DFT results

Task: estimate the r²SCAN+rVV10 result for Y₅RuSb₂ (space group Pnma).
Answer: volume of the conventional unit cell (Z = 4) 852.2 Å³

Q: What does r²SCAN+D3(BJ) give for MgBe₇C₄ (space group P4̄3m)?
A: The volume of the conventional unit cell is 90.24 Å³ and the number of atoms in the cell is 12.

Q: What does DFT-PBEsol give for PbCdTe2 (space group Cm)?
A: The volume of the conventional unit cell (32 atoms) is 1204 Å³ and the volume per atom is 37.63 Å³.

Q: What does rev-vdW-DF2 give for V₆O₁₃ (space group C2/m)?
A: The volume of the conventional unit cell (Z = 2) is 434.3 Å³.

Q: What does hybrid DFT (HSE06) give for Zn3HgS4 (space group P-43m)?
A: The volume of the conventional unit cell is 170.7 Å³, the number of atoms in the cell is 8 and the volume per atom is 21.34 Å³.

Q: What does DFT (r2SCAN) give for CsKMgSe₂ (space group I4̄m2)?
A: The volume of the conventional unit cell (10 atoms) is 353.2 Å³.

Q: What does DFT-PBE give for TiP₂S₆ (space group Fdd2)?
A: The volume of the conventional unit cell is 2014 Å³ and the number of atoms in the cell is 72.

Q: What does r²SCAN+rVV10 give for SnMo₂O₅ (space group Pmmm)?
A: The volume of the conventional unit cell (Z = 1) is 97.44 Å³.

Q: What does DFT-PBEsol give for MgZnO₂ (space group P3m1)?
A: The volume of the conventional unit cell is 47.42 Å³ and the number of formula units Z is 1.

Q: What does PET-OMat-S (machine-learned potential) give for TlBiS2 (space group R3m)?
A: The volume of the conventional unit cell (hexagonal axes) is 337.1 Å³ and the number of atoms in the cell is 12.

Task: estimate the DFT-PBEsol result for YGaN₂ (space group I4̄2d).
Answer: volume of the conventional unit cell 208.2 Å³ and number of atoms in the cell 16

Task: estimate the optB88-vdW result for D022 TaGa₃.
Answer: volume of the conventional unit cell (Z = 2) 130.5 Å³